Computed values

* cubic RhMnTi2 (#225): r2SCAN unscreened Drude plasma frequency ħω_p 3.26 eV, lowest plasmon energy 10.21 eV, solar absorptivity of the opaque material 40 %, VLT (10 nm film) 9 %, interband ε2 averaged over 800–2500 nm 31
* orthorhombic Ga3CuY2 (#25): r2SCAN unscreened Drude plasma frequency ħω_p 4.77 eV, minimum unscreened plasma energy over polarizations 3.89 eV, lowest plasmon energy 14.10 eV, localized surface plasmon resonance quality factor −ε1/ε2 at 633 nm 0.31, solar absorptivity of the opaque material 44 %, VLT (10 nm film) 36 %
* trigonal La2PI2 (#164): r2SCAN+rVV10 unscreened Drude plasma frequency ħω_p 2.68 eV, minimum unscreened plasma energy over polarizations 0.46 eV, lowest plasmon energy 1.31 eV, onset of interband transitions 0.71 eV, optical transparency window width ΔE above the plasmon 0.31 eV, solar absorptivity of the opaque material 72 %
* tetragonal Pd2Sc2La (#139): r2SCAN unscreened Drude plasma frequency ħω_p 3.41 eV, minimum unscreened plasma energy over polarizations 3.11 eV, lowest plasmon energy 10.48 eV, localized surface plasmon resonance quality factor −ε1/ε2 at 633 nm 0.35, solar absorptivity of the opaque material 41 %, VLT (10 nm film) 37 %
* YScRh2 (Fm-3m): r2SCAN unscreened Drude plasma frequency ħω_p 4.85 eV, lowest plasmon energy 11.37 eV, localized surface plasmon resonance quality factor −ε1/ε2 at 633 nm 0.40, solar absorptivity of the opaque material 41 %, VLT (10 nm film) 44 %, interband ε2 averaged over 800–2500 nm 33
* Sc2Mg2Ni (I4/mmm): r2SCAN unscreened Drude plasma frequency ħω_p 4.38 eV, minimum unscreened plasma energy over polarizations 2.80 eV, lowest plasmon energy 12.46 eV, localized surface plasmon resonance quality factor −ε1/ε2 at 633 nm 0.37, solar absorptivity of the opaque material 38 %, VLT (10 nm film) 29 %
* cubic CuNiYLa (#216): r2SCAN unscreened Drude plasma frequency ħω_p 4.59 eV, lowest plasmon energy 11.85 eV, solar absorptivity of the opaque material 42 %, VLT (10 nm film) 33 %, interband ε2 averaged over 800–2500 nm 25
* rhombohedral RhPtO2 (#166): r2SCAN unscreened Drude plasma frequency ħω_p 4.37 eV, minimum unscreened plasma energy over polarizations 0.12 eV, lowest plasmon energy 9.21 eV, onset of interband transitions 0.42 eV, solar absorptivity of the opaque material 52 %, VLT (10 nm film) 33 %
* hexagonal AlAuCuZr (#187): r2SCAN unscreened Drude plasma frequency ħω_p 2.99 eV, minimum unscreened plasma energy over polarizations 2.29 eV, lowest plasmon energy 14.20 eV, solar absorptivity of the opaque material 49 %, VLT (10 nm film) 21 %, bandwidth of hyperbolic dispersion 0.00 eV
* BaMg2Pt3 (P6/mmm): r2SCAN unscreened Drude plasma frequency ħω_p 5.11 eV, minimum unscreened plasma energy over polarizations 4.03 eV, lowest plasmon energy 2.31 eV, optical transparency window width ΔE above the plasmon 0.00 eV, localized surface plasmon resonance quality factor −ε1/ε2 at 633 nm 0.60, solar absorptivity of the opaque material 36 %
* trigonal SnAu2Te3 (#164): r2SCAN+rVV10 unscreened Drude plasma frequency ħω_p 4.70 eV, minimum unscreened plasma energy over polarizations 4.56 eV, lowest plasmon energy 15.82 eV, localized surface plasmon resonance quality factor −ε1/ε2 at 633 nm 0.94, solar absorptivity of the opaque material 25 %, VLT (10 nm film) 19 %
* tetragonal NbTi2As2 (#127): r2SCAN unscreened Drude plasma frequency ħω_p 3.61 eV, minimum unscreened plasma energy over polarizations 2.82 eV, lowest plasmon energy 20.06 eV, solar absorptivity of the opaque material 43 %, VLT (10 nm film) 27 %, bandwidth of hyperbolic dispersion 0.00 eV
* tetragonal RuMo4V5 (#123): r2SCAN unscreened Drude plasma frequency ħω_p 5.95 eV, minimum unscreened plasma energy over polarizations 5.04 eV, lowest plasmon energy 11.18 eV, localized surface plasmon resonance quality factor −ε1/ε2 at 633 nm 0.05, solar absorptivity of the opaque material 34 %, VLT (10 nm film) 14 %
* L12 Pt3Mn: r2SCAN unscreened Drude plasma frequency ħω_p 6.28 eV, localized surface plasmon resonance quality factor −ε1/ε2 at 633 nm 0.17, solar absorptivity of the opaque material 35 %, VLT (10 nm film) 19 %, interband ε2 averaged over 800–2500 nm 36
* rhombohedral PtRh (#166): r2SCAN unscreened Drude plasma frequency ħω_p 8.78 eV, minimum unscreened plasma energy over polarizations 8.58 eV, localized surface plasmon resonance quality factor −ε1/ε2 at 633 nm 1.4, solar absorptivity of the opaque material 16 %, VLT (10 nm film) 13 %, bandwidth of hyperbolic dispersion 0.00 eV
* tetragonal Hg19Cs5 (#87): r2SCAN unscreened Drude plasma frequency ħω_p 2.25 eV, minimum unscreened plasma energy over polarizations 1.57 eV, lowest plasmon energy 6.43 eV, solar absorptivity of the opaque material 56 %, VLT (10 nm film) 37 %, bandwidth of hyperbolic dispersion 0.00 eV